First-principles data

orthorhombic Cu₃Ni₃Sn₂ [No. 69]
functional: PET-OMat-S (machine-learned potential)
conventional cell volume: 435.0 Å³
number of atoms in the cell: 32

MgCdHgTe3 [Cm]
functional: r²SCAN
conventional cell volume (12 atoms): 417.8 Å³
volume per atom: 34.82 Å³

trigonal SnSi₃O₈ [No. 156]
functional: rigid-ion Morse (force field)
conventional cell volume (12 atoms): 235.6 Å³

tetragonal SrLaZn₂ [No. 123]
functional: r²SCAN
conventional cell volume (4 atoms): 110.7 Å³